DFT results

Compound; Symmetry; Theory; Result
CoNi2Cu2; P-3m1; DFT (r2SCAN); "volume of the unit cell 54.50 Å³; number of atoms in the cell 5; volume per atom 10.90 Å³"
Ca4Sn3O10; I4/mmm; SevenNet-0 (machine-learned potential); "volume of the unit cell 467.0 Å³; number of atoms in the cell 34; volume per atom 13.73 Å³"
cubic Mg2Sc6O; Fm-3m; MS-B86bl; cell volume V (36 atoms) 775.1 Å³
hexagonal Ti2TaC; P63/mmc; DFT-PBEsol; "conventional cell volume (8 atoms) 111.4 Å³; volume per atom 13.93 Å³"
monoclinic ordered Sn0.25Si0.375Ge0.375; Pm; DFT (r2SCAN); "cell volume 195.4 Å³; number of atoms in the cell 8"
monoclinic Cu16Fe6O17; C2; hybrid DFT (HSE06); unit cell volume (78 atoms) 1140 Å³
TaRuFeAl; F-43m; DFT-PBEsol; "cell volume 216.0 Å³; number of atoms in the cell 16"
orthorhombic ZrHfSe4; Pmmn; DFT (LDA); "unit cell volume 271.5 Å³; number of formula units Z 2"
monoclinic Zr2Hf2S7Se; Cm; SG4; "unit cell volume 542.6 Å³; number of atoms in the cell 24"
cubic perovskite strontium titanium trioxide; -; DFT (LDA); unit cell volume (5 atoms) 57.37 Å³
tetragonal CsKH2Cl4; I422; hybrid DFT (HSE06); "conventional cell volume 454.1 Å³; number of formula units Z 2"
L12 Au3Cu; -; DFT-PBEsol; "cell volume 62.80 Å³; number of atoms in the cell 4"
tetragonal CSi5; I-4m2; DFT (r2SCAN); "unit-cell volume 197.8 Å³; number of atoms in the cell 12"
cubic LiMgPtP; F-43m; DFT (r2SCAN); conventional cell volume (16 atoms) 227.2 Å³
Al2TeSe; R3m; optB88-vdW; "unit cell volume (hexagonal axes) 352.0 Å³; number of formula units Z 3; volume per atom 29.33 Å³"
monoclinic Cu2AuO4; C2/c; r²SCAN+U+rVV10; "unit-cell volume 304.6 Å³; number of formula units Z 4"